r2SCAN+rVV10 predicts that the orthorhombic V$_{2}$B$_{3}$(010)/cubic Cu(110) interface, coincidence cell 2 has an ideal work of separation (W$_{sep}$) of 3.88 J/m², a shortest interatomic distance across the interface of 2.13 Å and a work function difference (V$_{2}$B$_{3}$ minus Cu) of -0.420 eV.

r2SCAN+rVV10 predicts that the cubic Al(111)/hexagonal V$_{2}$GaC(0001) interface, coincidence cell 2 has an ideal work of separation (W$_{sep}$) of 4.71 J/m², a shortest interatomic distance across the interface of 2.71 Å and a work function difference (Al minus V$_{2}$GaC) of -0.635 eV.

r2SCAN+rVV10 predicts that the orthorhombic VB(010)/hexagonal TiSe(10$\bar{1}$0) interface has an ideal work of separation (W$_{sep}$) of 3.22 J/m², a shortest interatomic distance across the interface of 2.36 Å and a work function difference (VB minus TiSe) of -0.14 eV.

r2SCAN+rVV10 gives the cubic RuSi(110)/tetragonal Ga$_{2}$AsP(100) [zincblende (110)] interface an ideal work of separation (W$_{sep}$) of 2.13 J/m², a shortest interatomic distance across the interface of 2.12 Å and an interface dipole barrier of 0.46 eV.

r2SCAN+rVV10 predicts that Cu(111) on La-ended La2SiO5(010) (X1 oxyorthosilicate structure) (remark: this method failed a lab check: a work of adhesion's change between two substrates) has a separation work of 0.86 J/m², an adhesion work (no more than twice the surface energy of the metal) of 0.86 J/m² and an equilibrium wetting angle θ$_{eq}$ of 122 °.

r2SCAN+rVV10 gives the InSe(0001) (P6$_{3}$/mmc)/rhombohedral Bi$_{2}$Se$_{3}$(0001) interface an ideal work of separation (W$_{sep}$) of 0.28 J/m², a shortest interatomic distance across the interface of 3.69 Å and an interface dipole barrier of -0.02 eV.

r2SCAN+rVV10 predicts that the hexagonal Zr(0001)/cubic GeTe(111) interface (remark: this method failed a lab check: work of separation) has an ideal work of separation (W$_{sep}$) of 2.50 J/m².

r2SCAN+rVV10 gives F-43m GaAs(110) on F-43m CdS(110) an ideal work of separation (W$_{sep}$) of 1.37 J/m², a shortest interatomic distance across the interface of 2.35 Å and an interface dipole barrier of -0.0504 eV.

r2SCAN+rVV10 gives Cmc21 MoP2(010) on P63/mmc Ru(10-10) an ideal work of separation (W$_{sep}$) of 3.76 J/m², a shortest interatomic distance across the interface of 2.19 Å and a work function difference (MoP$_{2}$ minus Ru) of 0.00503 eV.

r2SCAN+rVV10 predicts that the trigonal SrZn$_{2}$P$_{2}$(0001)/rhombohedral KPrS$_{2}$(0001) interface has an ideal work of separation (W$_{sep}$) of 0.350 J/m², a shortest interatomic distance across the interface of 3.29 Å and an interface dipole barrier of 1.83 eV.

r2SCAN+rVV10 gives the monoclinic Ta$_{2}$Se$_{3}$(10$\bar{1}$)/cubic NaH(100) interface (remark: this method failed a lab check: work of separation) an ideal work of separation (W$_{sep}$) of 0.689 J/m².

r2SCAN+rVV10 gives Au(111) on MgCO3(10−14) (calcite structure) (remark: this method failed a lab check: a work of adhesion's change between two substrates) a separation work of 0.450 J/m², an adhesion work (no more than twice the surface energy of the metal) of 0.452 J/m² and an equilibrium wetting angle θ$_{eq}$ of 129 °.

r2SCAN+rVV10 gives Li(110) on MoSi2(001) (molybdenum disilicide structure) (remark: this method failed its lab check) a separation work of 2.24 J/m², an adhesion work (no more than twice the surface energy of the metal) of 1.10 J/m² and an equilibrium wetting angle θ$_{eq}$ of 0 °.

r2SCAN+rVV10 gives the orthorhombic Nb$_{2}$B$_{3}$(010)/tetragonal Ni$_{3}$P(110) interface an ideal work of separation (W$_{sep}$) of 3.91 J/m², a shortest interatomic distance across the interface of 2.31 Å and a work function difference (Nb$_{2}$B$_{3}$ minus Ni$_{3}$P) of -0.67 eV.

r2SCAN+rVV10 gives the orthorhombic Na$_{2}$S$_{5}$(110)/tetragonal InGaAs$_{2}$(112) [zincblende (110)] interface an ideal work of separation (W$_{sep}$) of 0.42 J/m², a shortest interatomic distance across the interface of 2.65 Å and an interface dipole barrier of -1.26 eV.

r2SCAN+rVV10 predicts that the TaN(10$\bar{1}$1) (P$\bar{6}$m2)/cubic ScPt(110) interface has an ideal work of separation (W$_{sep}$) of 3.32 J/m², a shortest interatomic distance across the interface of 2.32 Å and a work function difference (TaN minus ScPt) of 0.79 eV.